Computed values

MgSc2SiS6 (space group R-3, rhombohedral)
functional: SevenNet-0 (machine-learned potential)
unit cell volume (hexagonal axes, Z = 3): 595.6 Å³

Mg4Al2Te7 (space group Cc, monoclinic)
functional: r2SCAN meta-GGA
unit cell volume (52 atoms): 1743 Å³

Th(CN2)2 (space group P4/mcc, tetragonal)
functional: r2SCAN meta-GGA
unit cell volume (Z = 2): 246.1 Å³
volume per atom: 17.58 Å³

Hf3Sn5C4S2O2 (space group Pm, monoclinic)
functional: MACE-MPA-0 (machine-learned potential)
remark: doubtful: it relaxed to a cell whose proportions differ from the given one's by over 8%
unit cell volume: 280.1 Å³
number of formula units Z: 1